caesium aluminate (CsAlO2) [Fd-3m, no. 227] / r2SCAN+rVV10 / formation energy: -2.84 eV/atom
brannerite-type ZnV2O6 [C2/m], Li on Zn's site / r2SCAN with HSE06 band edges / transition level above valence band (+3/-1): 1.18 eV / transition level below conduction band (+3/-1): 2.64 eV
C6H12MnN8O2 [C2/c, no. 15] / hybrid DFT (HSE06) / calculated least direct gap: 2.75 eV
F4Fe3O2 [Pm, no. 6] / r2SCAN+U / calculated band gap: 0.98 eV
Ga4BiAs3 [Amm2] / r2SCAN+rVV10 / formation energy: -0.27 eV/atom
rhombohedral PtCoO2(01-12)/trigonal Te(10-10) / r2SCAN+rVV10 / shortest distance across: 2.62 Å / interface dipole: 0.49 eV
Ta5Zn [Cmmm, no. 65] / DFT (r2SCAN) / interband ε2 (3 eV): 16 / interband ε2 (5 eV): 13
AlBa2Cu6Ga [R-3m, no. 166] / DFT (r2SCAN) / permittivity at 633 nm (ε1): -10 / permittivity at 633 nm (ε2): 13